First-principles data

DFT-LDA gives Co2NiPtAl4 (space group #25) (remark: doubtful: it includes the strain energy of another functional's geometry) a formation energy of -0.72 eV/atom.
r2SCAN+rVV10 predicts that C13H13N3O4 (space group #7) has an energy above hull of 269 meV/atom, a cohesive energy of 4.95 eV/atom and a density of 1.54 g/cm³.
r2SCAN meta-GGA gives SrLaMg6 (space group #38) a field gradient Vzz (Sr) of -2.27 ×10²¹ V/m², a field gradient's asymmetry (Sr) of 0.32, a quadrupole coupling size (Sr) of 16.8 MHz, a highest NQR line (Sr) of 2.77 MHz, a field gradient Vzz (La) of 4.61 ×10²¹ V/m² and a field gradient's asymmetry (La) of 0.14.
r2SCAN meta-GGA gives Sc3N2(10-11) (space group #164) (Sc-terminated, with N beneath) an outer atoms move out from slab middle (Sc) of -0.06 Å.
HSE06 hybrid DFT gives α-tin(II) tungstate an electronic permittivity of 5.90, a refractive index of 2.43, a birefringence of 0.225, a reflectance below the gap of 0.174 and an electronic polarisability of 12.2 Å³ per formula unit.
r2SCAN meta-GGA predicts that CaMgSi2 (space group #62) has a reflectance (450 nm) of 44 %, a reflectance (550 nm) of 40 %, a reflectance (633 nm) of 40 % and a reflectance (650 nm) of 40 %.
r2SCAN+rVV10 predicts that Pd(111) on Ni2Si(210) (Co2Si structure) (remark: this method failed its lab check) has a work of separation of 3.97 J/m², a work of adhesion (at most twice the metal's surface energy) of 3.78 J/m² and a contact angle of 0 degrees.
r2SCAN+U+rVV10 gives NaAgCoBr4 (space group I-4) an electron mass (in the ab plane) of 12 m_e.
PET-MAD-S 1.6 (machine-learned potential) gives TaW7 (space group Cmmm) a volume of 16.2 Å³/atom.
HSE06 + spin-orbit coupling gives holes in Ca2P2O7 (space group P21/c) (remark: The holes are so heavy that they may hop rather than move in bands, which the calculation assumes) a Seebeck coefficient at 900 K (doping 1e+18 per cm³) of 839 μV/K, a Seebeck coefficient at 900 K (doping 1e+19 per cm³) of 641 μV/K, a Seebeck coefficient at 900 K (doping 1e+20 per cm³) of 442 μV/K and a Seebeck coefficient at 900 K (doping 1e+21 per cm³) of 243 μV/K.
DFT (PBEsol) predicts that Mg2NiAg (space group #123) has a density of states within about 0.2 eV of the Fermi level of 0.458 states/eV per atom, a mean Fermi velocity of 6.354 10⁵ m/s, a shear modulus (Hill average) of 33.63 GPa, a Young's modulus (Hill average) of 88.88 GPa, an elastic constant C11 of 108.9 GPa and an elastic constant C12 of 67.99 GPa.
DFT (PBEsol) predicts that LaZr2Ir2(100) (space group #139) (9.0 Å film) has a work function of 3.64 eV.